DFT results

With r2SCAN shifted to the HSE06 gap, we obtain for Li2BeGeSe4 [I-4] a long-wavelength index of refraction of 2.35, an electronic part of the relative permittivity (ε_el) of 5.54, a real refractive index (589 nm) of 2.50, a long-wavelength birefringence of 0.028, a Δn at 589 nm of 0.047 and an Abbe number V_d of 11.